Simulation summary

- CaLaMgTaO₆ (Pc, #7): DFT (r2SCAN) total magnetic moment per atom 0.00 μB/atom
- WTc2O7 (I-4m2): SCAN total magnetic moment per atom 0.00 μB/atom
- Cd4BeO5 (P21): DFT (r2SCAN) total magnetic moment per atom 0.00 μB/atom
- Zr₃Nb₂MnGe₃ (Pmmn, #59): DFT (r2SCAN) total magnetic moment per atom 0.00 μB/atom
- Zr₄SiC₂ (Cmcm, #63): DFT (r2SCAN) total magnetic moment per atom 0.00 μB/atom
- MnRhCu14 (Amm2): DFT (r2SCAN) total magnetic moment per atom 0.00 μB/atom
- Cu3(CO3)2(OH)2 (P21/c): DFT (r2SCAN) total magnetic moment per atom 0.07 μB/atom
- PbTcBr₆ (C2/m, #12): r²SCAN+rVV10 total magnetic moment per atom 0.00 μB/atom
- (100)-oriented Ni₈Sb surface (I4/mmm, #139), thickness t = 11.3 Å: hybrid DFT (HSE06) total magnetic moment per atom 0.68 μB/atom
- Co₈Al (I4/mmm, #139): DFT (r2SCAN) total magnetic moment per atom 1.53 μB/atom
- Zr₃Au₂ (P4/mmm, #123): DFT (r2SCAN) total magnetic moment per atom 0.06 μB/atom
- Mo₅NiP₂ (Pmmn, #59): r²SCAN+rVV10 total magnetic moment per atom 0.00 μB/atom
- CdZn4Se5 (I-4m2): DFT (r2SCAN) total magnetic moment per atom 0.00 μB/atom
- KBaNpO₄ (I4mm, #107): r²SCAN+U total magnetic moment per atom 0.00 μB/atom
- Ge₃SiO (P3, #143): DFT (r2SCAN) total magnetic moment per atom 0.00 μB/atom
- NdVAsO (P4/nmm, #129): DFT (r2SCAN) (remark: 4f moments left out) total magnetic moment per atom 0.00 μB/atom